RbTcF6 in Fm-3m, no. 225 (ε_biax = +2% in the (110) plane) was studied in PET-OMat-S (machine-learned potential), where its energy relative to the unstrained cell equals 1.173 meV/atom and its mean in-plane stress, positive in tension equals 0.341 GPa. Within r2SCAN meta-GGA, Hg4SSe2Te in R3m, no. 160 (ε_biax = +1.5% in the (10-10) plane) is found to have an energy relative to the unstrained cell of 2.427 meV/atom and a mean in-plane stress, positive in tension of 0.917 GPa. Cd3Se2Te in P3m1, no. 156 (ε_biax = +3% in the (0001) plane) was studied in SevenNet-0 (machine-learned potential), where its energy relative to the unstrained cell equals 9.525 meV/atom and its mean in-plane stress, positive in tension equals 1.591 GPa. Within r2SCAN meta-GGA, CaAuF5 in P-1 (-1% biaxial strain in the (001) plane) is found to have an energy relative to the unstrained cell of 0.689 meV/atom and a mean in-plane stress, positive in tension of -0.660 GPa. Ca6Se3O2 in C2/m, no. 12 (ε_biax = -1% in the (001) plane) was studied in DFT (PBEsol), where its energy relative to the unstrained cell equals 1.615 meV/atom and its mean in-plane stress, positive in tension equals -1.161 GPa. VMnIrRh in Pmmm, no. 47 (+4.5% (001) biaxial strain, out-of-plane dimension fixed) was studied in PET-OMat-S (machine-learned potential), where its energy relative to the unstrained cell equals 76.48 meV/atom and its mean in-plane stress, positive in tension equals 19.15 GPa. ε1-tricopper germanide (ε_biax = -1.5% in the (001) plane) was studied in PET-OMat-S (machine-learned potential), where its energy relative to the unstrained cell equals 3.158 meV/atom and its mean in-plane stress, positive in tension equals -2.740 GPa. Ta4Co7Ag in R-3m, no. 166 ([1-100] axis strained by -3%, remaining dimensions unchanged) was studied in MACE-MPA-0 (machine-learned potential), where its energy relative to the unstrained cell equals 13.73 meV/atom and its uniaxial stress, positive in tension equals -11.39 GPa. Within EAM (force field), Ag7Al in Fmmm, no. 69 (under +1.5% shear between [010] and [100]) is found to have an energy relative to the unstrained cell of 0.537 meV/atom and a shear stress of 0.673 GPa. Within MS0, CSi5 in C222 (+3% biaxial strain in the (010) plane) is found to have an energy relative to the unstrained cell of 21.41 meV/atom and a mean in-plane stress, positive in tension of 6.756 GPa. Cs3Tl2GaO6 in C2/m, no. 12 (ε_biax = +0.75% in the (010) plane) was studied in r2SCAN meta-GGA, where its energy relative to the unstrained cell equals 0.632 meV/atom and its mean in-plane stress, positive in tension equals 0.929 GPa. Within PET-OMat-S (machine-learned potential), Ba4Mg4AlGa3 in I4mm (+1.5% uniaxial strain along [110], other dimensions held) is found to have an energy relative to the unstrained cell of 1.078 meV/atom and a uniaxial stress, positive in tension of 0.723 GPa. MgHfPtZn in P4_2/mmc, no. 131 (ε_biax = +1.2% in the (001) plane) was studied in PET-OMAD-S (machine-learned potential), where its energy relative to the unstrained cell equals 1.661 meV/atom and its mean in-plane stress, positive in tension equals 1.363 GPa. Within vdW-DF-cx, CaPdF6 in Fm-3m, no. 225 (ε_biax = +3% in the (111) plane) is found to have an energy relative to the unstrained cell of 3.316 meV/atom and a mean in-plane stress, positive in tension of 0.987 GPa. Within r2SCAN meta-GGA, Cs2ThBr5I in I4mm (+0.8% uniaxial strain along [100]) is found to have an energy relative to the unstrained cell of 0.110 meV/atom and a uniaxial stress, positive in tension of 0.101 GPa. MnNi2 in C2/m, no. 12 ([010] axis strained by +2.25%, remaining dimensions unchanged) was studied in MEAM (force field), where its energy relative to the unstrained cell equals 4.791 meV/atom and its uniaxial stress, positive in tension equals 5.743 GPa.